When W2Cr2Sr3O12 (R-3m, rhombohedral) is calculated with r²SCAN, the maximum local magnetic moment is 2.22 μB, the magnetisation μ0M is 0.00 T and the FM stabilisation energy against the most favourable competing order is -132.4 meV per magnetic atom.
When Ag3K5F12 (P-1, triclinic) is calculated with r²SCAN, the maximum local magnetic moment is 0.93 μB and the magnetisation μ0M is 0.00 T.
We ran r²SCAN on CrH2 (I4/mmm) and found that its maximum local magnetic moment is 2.45 μB, its magnetisation μ0M is 0.00 T, its absolute spin polarisation at the Fermi level is 0.0 % and its FM stabilisation energy against the most favourable competing order is -9.4 meV per magnetic atom.
We ran r2SCAN+U on CoP2O6 (cobalt metaphosphate) (C2, monoclinic) (remark: the magnetic order is undecided) and found that its maximum local magnetic moment is 2.55 μB, its magnetisation μ0M is 0.00 T and its FM stabilisation energy against the most favourable competing order is 0.0 meV per magnetic atom.